DFT results

Zn3InPS3 [R3m]
functional: r²SCAN+rVV10
unit cell volume (hexagonal axes): 503.3 Å³
number of atoms in the cell: 24

PtAlGe [F-43m, cubic]
functional: hybrid DFT (HSE06)
volume of the unit cell: 207.6 Å³
number of formula units Z: 4

gamma-ZrH
functional: rSCAN
unit cell volume: 52.29 Å³
number of atoms in the cell: 4

La3Au3Bi4 [I-43d, cubic]
functional: HSEsol
unit-cell volume: 1077 Å³
number of atoms in the cell: 40

WMoO6 [Cmm2]
functional: DFT (PBE)
cell volume: 461.4 Å³
number of formula units Z: 4
volume per atom: 14.42 Å³

Cd3SeTe2 [Imm2, orthorhombic]
functional: DFT-LDA
unit-cell volume: 377.2 Å³
number of formula units Z: 2

Ni11Fe2O14 [P-1, triclinic]
functional: hybrid DFT (HSE06)
unit cell volume: 254.6 Å³
number of atoms in the cell: 27

C2N2Se2 [P212121, orthorhombic]
functional: r²SCAN+rVV10
volume of the unit cell: 484.8 Å³
number of formula units Z: 4

RbK2LaI6 [R3, rhombohedral]
functional: DFT (r2SCAN)
cell volume V (hexagonal axes): 1547 Å³
number of atoms in the cell: 30

CdHgSe2 [R3m, rhombohedral]
functional: PET-OMAD-S (machine-learned potential)
volume of the conventional unit cell (hexagonal axes): 341.6 Å³
number of atoms in the cell: 12
volume per atom: 28.47 Å³

MgTe [Fm-3m, cubic]
functional: SCAN+rVV10
unit cell volume (Z = 4): 207.9 Å³
volume per atom: 25.99 Å³

NiTi7V7O24(PO4) [P1, triclinic]
functional: r²SCAN+U
unit cell volume: 533.3 Å³
number of atoms in the cell: 44